1. Ta3N4 (space group No. 11): PBE total magnetic moment 0.00 μB per formula unit
2. Bi2Te3-type In2Te3 (space group R-3m): optB86b-vdW total magnetic moment 0.00 μB per formula unit
3. Ca2SrFeO6 (space group No. 87): r2SCAN (remark: doubtful; another spin order may be lower) total magnetic moment 4.0 μB per formula unit
4. SbSI (space group P3m1): r²SCAN+D4 total magnetic moment 0.00 μB per formula unit
5. AlSi3N5 (space group P21/m): r2SCAN total magnetic moment 0.00 μB per formula unit
6. Ba3InN (space group No. 221): r²SCAN+rVV10 total magnetic moment 0.00 μB per formula unit
7. Ca2Pd2Al (space group No. 15): r²SCAN+rVV10 total magnetic moment 0.00 μB per formula unit
8. Ca5GeP2 (space group No. 64): r2SCAN total magnetic moment 0.00 μB per formula unit
9. SrAu3Be (space group No. 99): PBE total magnetic moment 0.00 μB per formula unit
10. UNiP2 (space group P4/nmm): BEEF-vdW (remark: another spin order may be lower) total magnetic moment 1.46 μB per formula unit
11. Rb2BaO2 (space group No. 60): r2SCAN total magnetic moment 0.00 μB per formula unit
12. RbNiAsO4 (space group R-3): r²SCAN+U total magnetic moment 0.00 μB per formula unit
13. Pt2In3 (space group No. 164): r2SCAN total magnetic moment 0.00 μB per formula unit
14. Pb2Cr3As2O2 (space group No. 119): r2SCAN (remark: another spin order may be lower) total magnetic moment 3.27 μB per formula unit
15. Li7N2Cl (space group No. 160): r²SCANh total magnetic moment 0.00 μB per formula unit
16. InCrO2 (space group No. 12): r2SCAN total magnetic moment 0.00 μB per formula unit
17. La2TaNb(PO4)4(SO4)2 (space group P1): HSEsol total magnetic moment 0.00 μB per formula unit
18. Ra3Au2 (space group No. 148): r2SCAN total magnetic moment 0.00 μB per formula unit
19. Bi2V2WMoO14 (space group No. 2): r²SCAN+rVV10 total magnetic moment 0.00 μB per formula unit
20. NbMnRuGa (space group No. 216): r2SCAN total magnetic moment 0.00 μB per formula unit
21. SmMo6Se4S4 (space group No. 1): r2SCAN (remark: 4f moments left out; the magnetic order is undecided) total magnetic moment 0.00 μB per formula unit
22. K3Ag2Cu2O8 (space group No. 2): r2SCAN total magnetic moment 1.00 μB per formula unit
23. Na3ZnMnO5 (space group No. 1): PBEsol total magnetic moment 0.00 μB per formula unit
24. LaY2P3 (space group No. 194): r²SCAN+rVV10 total magnetic moment 0.00 μB per formula unit
25. CaO2 (space group No. 139): r2SCAN total magnetic moment 0.00 μB per formula unit
26. AcIr (space group No. 63): r2SCAN total magnetic moment 0.00 μB per formula unit
27. Ca2PaS4 (space group No. 55): r2SCAN total magnetic moment 0.00 μB per formula unit
28. BeI2 (space group Ibam): HSE06+D3 total magnetic moment 0.00 μB per formula unit
29. IrTeCl (space group No. 12): r²SCAN+rVV10 total magnetic moment 0.00 μB per formula unit
30. CsHS2O7 (space group No. 2): r2SCAN total magnetic moment 0.00 μB per formula unit
31. SrNi4Si (space group No. 66): r2SCAN total magnetic moment 0.00 μB per formula unit
32. Hf3Ti5N10 (space group No. 12): r2SCAN total magnetic moment 0.00 μB per formula unit